Computed values

| Compound | Symmetry | Case | Method | Remark | Result |
|---|---|---|---|---|---|
| SnSSe | C2/m | isolated sheet, 2 layers | PBEsol+D3(BJ) | - | surface electron affinity (EA) 5.16 eV |
| K2HgCl2F2 | Pbam | - | r2SCAN | - | E_hull 6 meV atom⁻¹; cohesion energy 2.96 eV/atom; density ρ 4.06 g/cm3; ΔEf with SOC -2.023 eV/atom |
| Ir2Co4Ni | Imm2 | - | PBEsol | doubtful: it relaxed to a cell whose proportions differ from the given one's by over 8% | magnetic moment per atom 0.78 μB/atom |
| Pd8Ga | I4/mmm | - | r2SCAN | - | B0 183 GPa |
| Hf3Cu4Si2 | P-62m | - | r2SCAN | - | electron–phonon coupling constant λ 0.27; relative contribution of the three lowest phonon branches to λ 20 %; Tc 0.00 K; anisotropic Tc 0.00 K; electronic specific heat coefficient γ including electron-phonon enhancement 10 mJ/(K² mol of formula units); DOS at EF summed over both spin channels 0.37 per eV per atom |
| Sr8Sb4OF2 | I4/mmm | n-type carriers | r²SCAN + SOC | - | absolute Seebeck coefficient S(T = 600 K) at doping level N = 1e+18 cm⁻³ -505 μV K⁻¹; absolute Seebeck coefficient S(T = 600 K) at doping level N = 1e+19 cm⁻³ -313 μV K⁻¹; absolute Seebeck coefficient S(T = 600 K) at doping level N = 1e+20 cm⁻³ -149 μV K⁻¹; absolute Seebeck coefficient S(T = 600 K) at doping level N = 1e+21 cm⁻³ -42 μV K⁻¹ |
| Y2Si | I4/mmm | partner: MgO(001), face: (0 0 1) | r2SCAN | - | Wad on MgO(001) (r2SCAN) 0.53 J m⁻² |
| CrZr2AsSe4 | C2/m | - | r²SCAN+rVV10 | the magnetic order is undecided | site magnetic moment (max.) 3.37 μB; μ_0M_s 0.00 T; Fermi-level spin polarization magnitude 0.00 %; energy by which FM order is favored over the best competing order -1.1 meV per magnetic atom |
| Mg2ScAsSe2 (11-20) surface | P3m1 | - | r²SCAN+rVV10 | - | surface energy γ 1.09 J m⁻² |
| ZnSn(Sb0.25P0.75)2 | I-42d | random mixed crystal | HSE06 | - | calculated E_gap with SO coupling 1.01 eV; calculated band gap bowing parameter 1.79 eV; bowing parameter b (with SOC) 1.95 eV |
| Ir3P2 | P-4m2 | - | PET-OMat-S (machine-learned potential) | - | atomic volume 14.7 Å³ per atom |
| Tl2Sn2S5 | C2/c | - | r²SCAN+rVV10 | - | B0 35 GPa |
| boron monophosphide | R-3m | at 600 K | r2SCAN | - | force from third-order IFCs as % of that from second-order IFCs at classical thermal displacements 15; 4ph percentage of the scattering rate of heat-carrying modes 6; coherences' conductivity κC as a percentage of total lattice thermal conductivity 0.00 |
| Co2PtNi3 | Amm2 | (010) surface, 5.1 Å film | EAM (force field) | doubtful: the cells may differ in a second way, such as a distortion that only some of them made, so their differences needn't come from the stated change | surface energy γ 2.37 J m⁻² |
| NaAgC5O5·2H2O | Pbcm | - | r²SCAN+rVV10 | - | hole effective mass along c 1.7 m_e; b-axis hole effective mass 7.2 m_e |
| ZnSiSb2 | R3m | - | r²SCAN+D4 | - | magnetic moment per atom 0.00 μB/atom |
| LaSc2NiIr2Sn3 | Amm2 | - | r2SCAN | - | lanthanum 5d occupation number per atom 2.5; lanthanum 5d band centre (filled states only, Fermi level at zero) -2.83 eV; lanthanum 4f occupation number per atom 0.2; lanthanum 4f band centre (filled states only, Fermi level at zero) -1.91 eV; scandium 3d occupation number per atom 1.8; scandium 3d band centre (filled states only, Fermi level at zero) -2.23 eV |
| thortveitite-type dicalcium diarsenate | C2/m | - | an optimally tuned hybrid (PBE-based) | - | tuned fraction of short-range exact exchange 31.7 %; position variance ⟨r²⟩ − ⟨r⟩² of the tuning Wannier function 1.57 Å² |
| La2MgZn6 | P-3m1 | - | r2SCAN | - | L* value 84; color coordinate a* 0.00; CIE 1976 b* coordinate 0.00; chroma C* 0.00 |
| CaV2O2F8 | C2/m | - | r²SCAN+rVV10 | - | zz component of the Ca electric-field-gradient tensor in its principal axis system 2.00 ×10²¹ V/m²; asymmetry parameter of the electric field gradient at Ca 0.47; modulus of the calcium nuclear quadrupole coupling e²Qq/h 1.97 MHz; highest ν_NQR(Ca) 0.413 MHz; zz component of the V electric-field-gradient tensor in its principal axis system -2.08 ×10²¹ V/m²; asymmetry parameter of the electric field gradient at V 0.66 |
| boron antimonide | F-43m | interstitial H atom | the study of a defect (r²SCAN, against HSE06's band edges) | - | defect formation energy for a midgap Fermi level, minimized over the allowed atomic chemical potentials 2.49 eV |
| La2CuZn7 | P-4m2 | - | r2SCAN | - | real relative permittivity (n² − k²) at 633 nm -7.4; optical dielectric constant (imaginary part, 633 nm) 14 |
| MgNiGa | P-62m | - | PBEsol+DMFT | - | maximum long-time d-shell magnetic moment in the paramagnetic phase 0.086 μB; largest instantaneous d-shell moment m_inst 0.956 μB; effective mass enhancement 1.173 |
| CaY5 | Cm | - | r2SCAN | metallic, and in good metals electrons carry most of the heat | bulk modulus divided by modulus of rigidity 1.47; vl 4.22 km s⁻¹; shear-wave speed cs 2.52 km s⁻¹; average sound velocity 2.79 km s⁻¹; θD 255 K; minimum lattice thermal conductivity κ_min 0.49 W/m·K |